Q: What does r2SCAN+rVV10 give for a Heusler Co2MnGe(100)/cubic AlP(100) junction, fit 2?
A: The shortest distance across is 2.23 Å and the interface dipole is 0.374 eV.

Task: estimate the r2SCAN+U result for NaNpO4H2 (P212121, no. 19).
Answer: field gradient Vzz (Na) 1.56 ×10²¹ V/m², field gradient's asymmetry (Na) 0.50, quadrupole coupling size (Na) 3.92 MHz and highest NQR line (Na) 2.04 MHz

Task: estimate the r²SCAN result for MoNbCa2O6 (P21/c, no. 14).
Answer: shear modulus 87 GPa and Young's modulus 225 GPa

Task: estimate the r2SCAN+rVV10 result for C13H15Cl2NO2 (P-1, no. 2).
Answer: field gradient Vzz (N) 2.28 ×10²¹ V/m², field gradient's asymmetry (N) 0.65, quadrupole coupling size (N) 1.12 MHz and highest NQR line (N) 1.03 MHz

Q: What does r²SCAN give for NiLi2SiO4 (Pmn21, no. 31)?
A: The energy of formation is -2.30 eV per atom.

Q: What does r²SCAN give for In4Pt2La5 (Pbam, no. 55)?
A: The mean Bader charge (La) is 1.33 e, the mean Bader charge (Pt) is -1.65 e and the mean Bader charge (In) is -0.83 e.

Q: What does r²SCAN give for Sn2Y (Cmcm, no. 63)?
A: The superconducting gap is 0.052 meV, the London penetration depth is 47 nm, the coherence length is 2300 nm, the Sommerfeld coefficient with phonon enhancement is 3.9 mJ/(K² mol of formula units), the states of both spins at Fermi level is 0.39 per eV per atom and the plasma energy is 5.0 eV.

Task: estimate the r²SCAN result for SnPt9Zr2 (P4/mmm, no. 123).
Answer: states at Fermi level with spin-orbit coupling 0.16 per eV per atom